Simulation summary

Formula & Theory & Remark & Cahill minimum lattice thermal conductivity at 300 K [W/m·K] & Cahill–Pohl κ$_{min}$(T → ∞) [W/m·K] & Longitudinal elastic wave speed [km s⁻¹] & v$_T$ [km s⁻¹] \\
\hline
non-crystalline Hf$_{18.5}$Al$_{17.8}$O$_{63.7}$ & r²SCAN+rVV10 & a learned potential made the glass & 1.1 & 1.3 & 5.69 & 3.04 \\
amorphous In2Ga2ZnO7 & r²SCAN+rVV10 & a learned potential made the glass & 0.93 & 1.0 & 4.90 & 2.58 \\
non-crystalline arsenic-tellurium-selenium (50 at.% As, 16 at.% Te and 34 at.% Se) & r²SCAN+rVV10 & a learned potential made the glass; its conductivities tend to be high & 0.26 & 0.27 & 2.23 & 1.17 \\
non-crystalline Sn$_{23.7}$Zr$_{9.7}$O$_{66.7}$ & r²SCAN+rVV10 & a learned potential made the glass & 1.0 & 1.1 & 5.49 & 2.85 \\
non-crystalline Zn$_{22.4}$Sn$_{18.4}$O$_{59.2}$ & r²SCAN+rVV10 & a learned potential made the glass & 0.96 & 1.1 & 5.12 & 2.58 \\